According to PBE, tetragonal VWO₅ in I4mm has a unit cell volume of 236.6 Å³, a number of formula units Z of 2 and a volume per atom of 16.90 Å³.
According to PBE, trigonal NaCoO₂ in P3̄m1 has a unit cell volume (4 atoms) of 39.72 Å³.
At the r²SCAN+rVV10 level, trigonal CuC₅ in P3̄m1 shows a unit cell volume of 662.4 Å³ and a number of formula units Z of 12.
At the r²SCAN level, orthorhombic ZnVSiO₄ in Imma shows a unit cell volume (28 atoms) of 274.4 Å³.
According to PBE, B2 PtTi has a unit cell volume of 32.08 Å³ and a number of formula units Z of 1.
According to WC, tetragonal Sn₃SeTe₂ in I4/mmm has a unit cell volume of 353.1 Å³ and a number of atoms in the cell of 12.
At the r²SCAN+rVV10 level, Cs2SbBr2Cl4 in P4/mmm shows a unit cell volume (Z = 2) of 576.4 Å³.
According to r²SCAN+SOC, Ta4W2Ru3 in P-3m1 has a unit cell volume of 144.1 Å³ and a number of formula units Z of 1.
At the r²SCAN level, tetragonal BaFe₂P₂ in I4/mmm shows a unit cell volume of 192.9 Å³ and a number of atoms in the cell of 10.
According to PBEsol, orthorhombic InBAsP in Pmn2₁ has a unit cell volume of 149.3 Å³ and a number of formula units Z of 2.
According to PBEsol, epsilon-FeSi has a unit cell volume (Z = 4) of 85.52 Å³.
According to LDA, monoclinic Cu₃AlGa₂S₆ in C2/m has a unit cell volume of 439.9 Å³ and a number of formula units Z of 2.
At the PET-OMat-S (machine-learned potential) level, orthorhombic HfNiSi₂ in Pmn2₁ shows a unit cell volume of 113.7 Å³ and a number of formula units Z of 2.
At the r²SCAN+rVV10 level, tetragonal Tl₂ZnSnTe₄ in I4̄2m shows a unit cell volume (Z = 2) of 504.8 Å³.
According to PET-OMAD-S (machine-learned potential), monoclinic SnSi₆C in Cm has a unit cell volume of 292.8 Å³, a number of formula units Z of 2 and a volume per atom of 18.30 Å³.
At the r²SCAN+U level, rhombohedral Ra₃Mn₂IrO₉ in R3̄m shows a unit cell volume (hexagonal axes) of 648.9 Å³ and a number of formula units Z of 3.
According to PET-MAD-S 1.6 (machine-learned potential), hexagonal Hf₄AlPC₂ in P6̄m2 has a unit cell volume (Z = 1) of 125.5 Å³.
At the LAK level, TiRuAu2 in P4/mmm shows a unit cell volume (Z = 1) of 65.63 Å³.
According to r²SCAN, orthorhombic K₂Au₂ZrTe₄ in C222 has a unit cell volume of 594.0 Å³ and a number of atoms in the cell of 18.
At the r²SCAN level, rhombohedral MgNi₄Ga₃ in R3̄m shows a unit cell volume (hexagonal axes) of 294.2 Å³ and a number of atoms in the cell of 24.
According to r²SCAN+D3(BJ)-ATM, CsRb2MgBr5 in Immm has a unit cell volume of 658.1 Å³ and a number of atoms in the cell of 18.
At the r²SCAN level, h-TiAl₂ shows a unit cell volume of 188.6 Å³ and a number of atoms in the cell of 12.
According to r²SCAN+rVV10, rhombohedral Y₈Sb₃Te₄S in R3̄m has a unit cell volume (hexagonal axes) of 1356 Å³, a number of atoms in the cell of 48 and a volume per atom of 28.26 Å³.
At the BLYP level, tetragonal Zn₂SSe in I4̄2d shows a unit cell volume of 362.7 Å³ and a number of atoms in the cell of 16.
According to r²SCAN+rVV10, monoclinic Li₂BaThBr₈ in P2/m has a unit cell volume of 403.0 Å³ and a number of formula units Z of 1.
According to r²SCAN, tetragonal BaMg₂As₂ in I4/mmm has a unit cell volume of 258.8 Å³ and a number of atoms in the cell of 10.
At the PBEsol level, monoclinic TaSbO₅ in P2/m shows a unit cell volume of 191.5 Å³, a number of atoms in the cell of 14 and a volume per atom of 13.68 Å³.
At the r²SCAN level, cubic Ba₂GaNbO₆ in Fm3̄m shows a unit cell volume of 525.2 Å³, a number of atoms in the cell of 40 and a volume per atom of 13.13 Å³.
According to HSE06, cubic MgInCu₄ in F4̄3m has a unit cell volume of 353.3 Å³ and a number of atoms in the cell of 24.
According to HSE06, tetragonal Ca₄AsSe₂Cl in I4/mmm has a unit cell volume of 420.0 Å³, a number of formula units Z of 2 and a volume per atom of 26.25 Å³.
At the r²SCAN level, orthorhombic CsBF₄ in Pnma shows a unit cell volume of 425.8 Å³ and a number of atoms in the cell of 24.
According to r²SCAN+rVV10, trigonal Mg₂Hf₂Te₄IBr₃ in P3̄m1 has a unit cell volume (24 atoms) of 728.2 Å³.